Compound  Space group  Method  Remark  Result
VMn2Zn  Fm-3m  DFT (PBEsol)  -  unit-cell volume (16 atoms) 191.5 Å³
Al2Ir3Ta  P6_3/mmc  hybrid DFT (HSE06)  -  unit-cell volume 177.6 Å³; number of atoms in the cell 12
PbRu4Si3  R3  rSCAN  -  unit cell volume (hexagonal axes) 350.5 Å³; number of atoms in the cell 24; volume per atom 14.60 Å³
Bi3Pd3Ba2  Immm  PET-OMat-S (machine-learned potential)  -  cell volume V 941.5 Å³; number of atoms in the cell 32
TaVNb2O10  P1  DFT (PBE)  -  unit cell volume (14 atoms) 193.3 Å³
AlCdLa3S7  P6_3  hybrid DFT (HSE06)  -  unit-cell volume (24 atoms) 561.6 Å³
Al2CuPt  Fm-3m  hybrid DFT (HSE06)  -  unit-cell volume (Z = 4) 220.2 Å³
FeGdF6  R-3  r2SCAN+U  -  volume of the unit cell (hexagonal axes, 24 atoms) 382.3 Å³; volume per atom 15.93 Å³
Al7GaAs8  Pmm2  DFT (PBEsol)  -  cell volume 366.4 Å³; number of atoms in the cell 16
niobium carbide  Immm  DFT (PBEsol)  doubtful: the cell isn't fully relaxed  volume of the conventional unit cell 44.06 Å³; number of atoms in the cell 4
Y6AsPS4  C2/m  hybrid DFT (HSE06)  -  cell volume 522.9 Å³; number of formula units Z 2; volume per atom 21.79 Å³
Au2Ca5  C2/c  PET-MAD-S 1.6 (machine-learned potential)  -  volume of the unit cell (Z = 4) 885.5 Å³